## Nb2AlC (space group R-3m)
WC results
cell volume V (hexagonal axes): 176.3 Å³
number of atoms in the cell: 12

## Ge1 N2 Zn1 (space group P3m1)
PET-MAD-S 1.6 (machine-learned potential) results
cell volume V (Z = 1): 46.09 Å³
volume per atom: 11.52 Å³

## zirconium phosphide ZrP2 (space group Pnma)
SevenNet-l3i5 (machine-learned potential) results
cell volume V: 202.8 Å³
number of formula units Z: 4

## Hf3ZrN3 (space group R3m)
DFT-PBEsol results
cell volume V (hexagonal axes, 21 atoms): 275.8 Å³

## chromium tantalum oxide Cr2Ta2O11 (space group P21/m)
r²SCAN+U results
cell volume V: 444.9 Å³
number of atoms in the cell: 30

## Au3Sn6BiSb2 (space group C2/m)
DFT-HSE06 results
cell volume V: 624.6 Å³
number of formula units Z: 2

## Co2HfSi (space group P63/mmc)
DFT-r2SCAN results
cell volume V: 307.4 Å³
number of formula units Z: 6

## O10 P2 Ta1 V1 (space group P4mm)
DFT-PBEsol results
cell volume V (14 atoms): 162.5 Å³

## Cu(CO)(HSO4) (space group P21/c)
r²SCAN+rVV10 results
cell volume V: 453.6 Å³
number of atoms in the cell: 36

## Ir2BeGa (space group Fm-3m)
MS2 results
cell volume V: 196.0 Å³
number of atoms in the cell: 16

## intermetallic LaPt5 (space group P6/mmm)
PET-OMAD-S (machine-learned potential) results
cell volume V (Z = 1): 110.6 Å³
volume per atom: 18.44 Å³

## ordered Sc0.75Al0.25N (space group C2/m)
DFT-PBEsol results
cell volume V: 167.8 Å³
number of atoms in the cell: 16
volume per atom: 10.48 Å³

## tantalum niobium boride Ta2NbB6 (space group P6/mmm)
DFT-PBE results
cell volume V (Z = 1): 83.16 Å³
volume per atom: 9.240 Å³

## Ba2 O2 Pb1 S2 (space group P21/m)
DFT-r2SCAN results
cell volume V: 335.4 Å³
number of atoms in the cell: 14
volume per atom: 23.96 Å³

## Ba1 Ge1 Se2 (space group C2/c)
r²SCAN+rVV10 results
cell volume V: 509.1 Å³
number of atoms in the cell: 16

## cadmium indium hafnium oxide CdIn2HfO6 (space group P-6m2)
DFT-PBEsol results
cell volume V (10 atoms): 137.7 Å³

## sodium mercury telluride NaHgTe (space group C2/m)
WC results
cell volume V (Z = 4): 377.2 Å³

## Na4SnO3 (space group Cc)
DFT-PBE results
cell volume V: 553.9 Å³
number of atoms in the cell: 32

## GdRh5H4 (space group P1)
DFT-r2SCAN results
cell volume V (10 atoms): 113.1 Å³

## gadolinium zinc platinum oxide Gd2ZnPtO6 (space group P21/c)
PBE+U results
cell volume V (20 atoms): 245.6 Å³
volume per atom: 12.28 Å³

## Be4 Cd1 S3 Te2 (space group Imm2)
DFT-r2SCAN results
cell volume V: 390.8 Å³
number of formula units Z: 2

## praseodymium palladium nickel germanide Pr2Pd2NiGe5 (space group Ibam)
DFT-PBE results
cell volume V: 761.2 Å³
number of atoms in the cell: 40

## strontium copper arsenide Sr2Cu6As5 (space group I4/mmm)
PET-OMat-S (machine-learned potential) results
cell volume V (Z = 2): 475.1 Å³

## C2 Ni1 O6 Pb1 (space group R-3m)
SevenNet-l3i5 (machine-learned potential) results
cell volume V (hexagonal axes): 358.5 Å³
number of formula units Z: 3
volume per atom: 11.95 Å³

## scandium nickel silicide ScNi2Si2 (space group I4/mmm)
DFT-PBE results
cell volume V: 140.1 Å³
number of formula units Z: 2

## intermetallic La2CuZn (space group Fm-3m)
DFT-PBEsol results
cell volume V (Z = 4): 386.9 Å³
volume per atom: 24.18 Å³

## CoO2 (space group C2/m)
r²SCAN+U results
cell volume V (24 atoms): 251.0 Å³

## aluminum indium antimonide AlIn3Sb4 (space group P-43m)
DFT-r2SCAN results
cell volume V: 269.3 Å³
number of formula units Z: 1

## Sr2CoTaO6 (space group P-62c)
DFT-r2SCAN results
cell volume V: 486.4 Å³
number of atoms in the cell: 40
volume per atom: 12.16 Å³

## t-Te
DFT-PBEsol results
cell volume V (3 atoms): 95.15 Å³
volume per atom: 31.72 Å³

## ZnHfN2 (space group P3m1)
DFT-r2SCAN results
cell volume V: 48.20 Å³
number of atoms in the cell: 4

## intermetallic SrAgPd2Ga (space group I-4m2)
r²SCAN+rVV10 results
cell volume V (Z = 2): 207.6 Å³
volume per atom: 20.76 Å³